GGA-PBEsol run on ThPa3Co4Sn4 (I-42m, tetragonal) finished: unit cell volume (Z = 2) = 508.1 Å³
r2SCAN+rVV10 run on BaMnCoP2 (I-4m2) finished: unit cell volume (10 atoms) = 177.1 Å³
r2SCAN+rVV10 run on Cu3ZnS8 (R-3, rhombohedral) finished: unit cell volume (hexagonal axes, 36 atoms) = 585.4 Å³
r2SCAN+rVV10 run on Li2Cu2NpTe4 (C2/m, monoclinic) finished: unit cell volume = 456.5 Å³, number of formula units Z = 2
r²SCAN run on Lu11Ge10 (I4/mmm) finished: unit cell volume = 1802 Å³, number of atoms in the cell = 84
GAM run on TiNb4Pt3 (Cmmm, orthorhombic) finished: unit cell volume = 267.6 Å³, number of formula units Z = 2, volume per atom = 16.73 Å³
GGA-PBE run on TbCoPb (Pmc21, orthorhombic) finished: unit cell volume = 259.1 Å³, number of formula units Z = 4
r2SCAN+rVV10 run on K3In2Bi2 (Immm, orthorhombic) finished: unit cell volume (Z = 2) = 544.9 Å³
r2SCAN+rVV10 run on YPtAs (P63/mmc, hexagonal) finished: unit cell volume (12 atoms) = 239.3 Å³
r2SCAN+rVV10 run on AlB2N3 (Cm) finished: unit cell volume = 103.0 Å³, number of atoms in the cell = 12, volume per atom = 8.581 Å³
r²SCAN run on Yb2Si (Fm-3m) finished: unit cell volume (12 atoms) = 335.5 Å³
GGA-PBEsol run on Li6BiSbO8 (P2) finished: unit cell volume (16 atoms) = 157.7 Å³
PET-OMat-S (machine-learned potential) run on ScTiNi2 (P4/mmm, tetragonal) finished: unit cell volume = 59.25 Å³, number of atoms in the cell = 4, volume per atom = 14.81 Å³
r²SCAN run on CrCoP (Pnma) (remark: doubtful) finished: unit cell volume = 138.3 Å³, number of atoms in the cell = 12
r²SCAN run on Ni2PdIn3 (Cmmm, orthorhombic) finished: unit cell volume (Z = 2) = 218.5 Å³
r²SCAN run on CsPbAsO4 (C2) finished: unit cell volume = 341.5 Å³, number of atoms in the cell = 14
HSE06+D3(BJ) run on octafluoronaphthalene (C10F8) finished: unit cell volume (Z = 2) = 460.3 Å³
r2SCAN+U run on La16Ni7FeIr8O48 (P-1, triclinic) finished: unit cell volume = 994.4 Å³, number of formula units Z = 1
r²SCAN run on TiMoTc2 (Fm-3m) finished: unit cell volume (Z = 4) = 237.6 Å³, volume per atom = 14.85 Å³
r2SCAN+rVV10 run on Al4Ge3Sb4SiO24 (Pmm2, orthorhombic) finished: unit cell volume (36 atoms) = 348.8 Å³
PET-OMat-S (machine-learned potential) run on InGa4As3P2 (R3m, rhombohedral) finished: unit cell volume (hexagonal axes) = 711.3 Å³, number of formula units Z = 3, volume per atom = 23.71 Å³
DFT-LDA run on Ba3ZrHf2O9 (P4/mmm, tetragonal) finished: unit cell volume = 211.0 Å³, number of formula units Z = 1
r²SCAN run on B2O3 (C2) finished: unit cell volume = 532.8 Å³, number of formula units Z = 8, volume per atom = 13.32 Å³
GGA-PBEsol run on Cd4SSe2Te (P-4m2, tetragonal) finished: unit cell volume (8 atoms) = 229.7 Å³, volume per atom = 28.72 Å³